{"formula": "Sb₄Se₄BrCl₃", "sg": "#156", "case": "-2.4% uniaxial strain parallel to [11̄00]", "xc": "PBEsol+D3(BJ)", "theoretical minimum direct energy gap [eV]": 0.897}
{"formula": "InGaAlAs₃", "sg": "#186", "xc": "DFT-r2SCAN", "theoretical minimum direct energy gap [eV]": 0.588}
{"formula": "Cs2Li4Br5Cl", "sg": "I-42m", "case": "at 0.5 GPa", "xc": "r2SCAN0", "theoretical minimum direct energy gap [eV]": 7.034}
{"formula": "Mg₂PbCl₆", "sg": "#162", "case": "+3% isotropic strain within the (0001) plane", "xc": "RS-DDH", "theoretical minimum direct energy gap [eV]": 6.125}